Simulation summary

r²SCAN with HSE06's shift predicts that amorphous Al2O3-ZrO2 (molar ratio 42.9:57.1) (remark: a learned potential made the glass) has a theoretical Tauc gap of 5.494 eV and a refractive index at 633 nm of 1.917.
r²SCAN with HSE06's shift gives amorphous Ta2O5-BaO-Bi2O3 (molar ratio 58.5:30.5:11) (remark: a learned potential made the glass) a theoretical Tauc gap of 4.558 eV and a refractive index at 633 nm of 2.057.
r²SCAN with HSE06's shift gives amorphous Hf53Zr26Al13Ba8 oxynitride with 28% N (remark: a learned potential made the glass) a theoretical Tauc gap of 3.729 eV and a refractive index at 633 nm of 2.234.
r²SCAN with HSE06's shift predicts that amorphous La2O3-Al2O3-TiO2 (molar ratio 58.4:18.6:23) (remark: a learned potential made the glass) has a theoretical Tauc gap of 4.715 eV and a refractive index at 633 nm of 2.037.